Computed values

V3ZnO7 (P-1, #2); r2SCAN+U; stiffness matrix element C44: 48.9 GPa; stiffness matrix element C55: 46.5 GPa; stiffness matrix element C66: 62.1 GPa; stiffness matrix element C14: 15.4 GPa; stiffness matrix element C15: -17.2 GPa; stiffness matrix element C16: -31.3 GPa
Sc2RuBi3O9 (P-3m1, #164), same cell size and shape as Bi3RuFe2O9; DFT-r2SCAN; mean nearest-neighbor separation: 2.084 Å; average distance from the Sc site to its 6 nearest neighbors: 2.026 Å
PdZnSr3O6 (R-3c, #167), V_Sr defect, optimal growth conditions for forming the defect; r2SCAN with HSE06 band edges; formation energy (charge +2, Fermi level at VBM): 4.70 eV; formation energy (charge 0, Fermi level at VBM): 4.64 eV; formation energy (charge -1, Fermi level at VBM): 4.93 eV; formation energy (charge -2, Fermi level at VBM): 5.85 eV
Na2SiTeO6 (R3); DFT-r2SCAN; static relative permittivity: 7
SrLaNiRuO6 (Pc); r2SCAN+U; stiffness matrix element C44: 80.0 GPa; stiffness matrix element C55: 77.5 GPa; stiffness matrix element C66: 70.0 GPa; stiffness matrix element C15: 3.1 GPa; stiffness matrix element C25: 0.2 GPa; stiffness matrix element C35: -0.3 GPa
InGa7N8 (Cm), Mg on Ga's site, site 2a at 0.09 0 0.67, in equilibrium with the phases into which the crystal would decompose; r2SCAN with HSE06 band edges (remark: further charges may be stable); formation energy (charge 0, Fermi level at VBM): 1.69 eV; formation energy (charge -1, Fermi level at VBM): 1.89 eV
Pb3Zr5 (P63/mcm, #193); DFT-HSE06; mean density of states in a window of roughly ±0.4 eV centred on E_F: 0.442 states/eV per atom
Ti3Mo2Tc2 (Cmcm), (021) surface; DFT-r2SCAN; specific surface energy: 2.7 J m-2